DFT results

formula	symmetry	method	result
LiTlO2	P2/m	r2SCAN	cell volume V 104.6 Å³; number of formula units Z 2
K2NiF4-type C2S	I4/mmm	HSE06	cell volume V 148.4 Å³; number of formula units Z 2
Y$_4$SiN$_3$	P6$_3$/mmc	r2SCAN	cell volume V 268.5 Å³; number of atoms in the cell 16
ordered CdS$_{0.5}$Te$_{0.5}$	R$\bar{3}$m	PET-OMat-S (machine-learned potential)	cell volume V (hexagonal axes) 297.1 Å³; number of atoms in the cell 12; volume per atom 24.76 Å³
wolframite-type indium vanadate	P2/c	PBEsol	cell volume V (Z = 2) 131.7 Å³
Rh$_2$Th$_2$O$_7$	Fd$\bar{3}$m	r2SCAN+U	cell volume V (88 atoms) 1143 Å³; volume per atom 12.99 Å³
Ge$_4$STe$_2$Se	Pm	r2SCAN+rVV10	cell volume V 205.0 Å³; number of formula units Z 1
In3PAsSb	Cm	r2SCANh	cell volume V 705.3 Å³; number of atoms in the cell 24
ordered In$_{0.75}$Ga$_{0.25}$As$_{0.5}$P$_{0.5}$	Pmm2	MACE-MPA-0 (machine-learned potential)	cell volume V (8 atoms) 213.3 Å³
Hf2CuAl	P4/mmm	PBE	cell volume V 71.09 Å³; number of atoms in the cell 4; volume per atom 17.77 Å³
Ni$_6$In$_2$N	Fm$\bar{3}$m	r2SCAN	cell volume V 427.2 Å³; number of atoms in the cell 36
HfGeTe4	Cmc21	rev-vdW-DF2	cell volume V (24 atoms) 726.4 Å³